Simulation summary

| crystal | symmetry | functional | result |
|---|---|---|---|
| Al1 Au4 Zr5 | No. 123 | DFT-r2SCAN | nearest neighbours (Zr–Al) 2.98 Å; nearest neighbours (Zr–Au) 2.98 Å |
| Pd4 Sb1 | No. 65 | DFT-r2SCAN | nearest neighbours (Pd–Sb) 2.62 Å |
| Mn1 Mo1 Ti1 W1 | No. 216 | DFT-r2SCAN | nearest neighbours (Ti–Mn) 2.66 Å; nearest neighbours (Ti–Mo) 2.66 Å; nearest neighbours (W–Mo) 2.66 Å |
| Cd1 Cl6 Li1 Sc1 | No. 163 | DFT-r2SCAN | nearest neighbours (Sc–Cl) 2.50 Å; nearest neighbours (Cd–Cl) 2.63 Å; nearest neighbours (Li–Cl) 2.66 Å |
| Nb7Te6 | P-1 | DFT-r2SCAN | nearest neighbours (Nb–Nb) 2.73 Å; nearest neighbours (Nb–Te) 2.75 Å |
| CrMn2Co3 | Cmmm | DFT-r2SCAN | nearest neighbours (Cr–Co) 2.41 Å; nearest neighbours (Mn–Co) 2.44 Å |
| Sb3 Se8 Tl3 V1 | No. 166 | r2SCAN+rVV10 | nearest neighbours (V–Se) 2.61 Å; nearest neighbours (Sb–Se) 2.83 Å; nearest neighbours (Tl–Se) 3.15 Å |
| Sn1 Y1 | No. 62 | DFT-r2SCAN | nearest neighbours (Sn–Sn) 2.97 Å; nearest neighbours (Y–Sn) 3.09 Å |
| C11H10N2O4 | P-1 | r2SCAN+rVV10 | nearest neighbours (H–N) 1.03 Å; nearest neighbours (H–O) 1.03 Å; nearest neighbours (C–H) 1.07 Å; nearest neighbours (C–O) 1.22 Å; nearest neighbours (C–N) 1.34 Å; nearest neighbours (C–C) 1.36 Å |
| Ba2 Ga4 Si3 Zn1 | No. 115 | DFT-r2SCAN | nearest neighbours (Ga–Si) 2.57 Å; nearest neighbours (Zn–Ga) 2.63 Å; nearest neighbours (Ba–Zn) 3.39 Å |
| HfRu3Ga2 | P-3m1 | DFT-r2SCAN | nearest neighbours (Ru–Ga) 2.60 Å; nearest neighbours (Hf–Ru) 2.63 Å |
| Fe1 Ti2 V1 | No. 123 | DFT-r2SCAN | nearest neighbours (Ti–Fe) 2.59 Å; nearest neighbours (Ti–V) 2.72 Å |